Computed values

Formula  Symmetry  Theory  Result
Pa2O4S  R-3m  r²SCAN+rVV10  energy of exfoliation 18.0 meV/Å²
HfS2  P63mc  r²SCAN+rVV10  energy of exfoliation 16.8 meV/Å²
CsRbI  R3m  vdW-DF-cx  energy of exfoliation 18.9 meV/Å²
CaBi2S4  R-3m  r²SCAN+rVV10  energy of exfoliation 16.6 meV/Å²
Zn2P2Se6  P-31m  rev-vdW-DF2  energy of exfoliation 17.7 meV/Å²
GeAs  P63mc  r²SCAN+D4  energy of exfoliation 19.8 meV/Å²
BiTeI  P3m1  r²SCAN+D4  energy of exfoliation 12.4 meV/Å²
LiSO3F  C2/m  rev-vdW-DF2  energy of exfoliation 11.1 meV/Å²; depth of the highest occupied state below the vacuum level in an isolated layer 8.32 eV; areal magnetization of an isolated monolayer 0 μB per nm²; calculated monolayer Eg,dir − Eg 0.00 eV; calculated band gap increase from bulk to freestanding monolayer 0.18 eV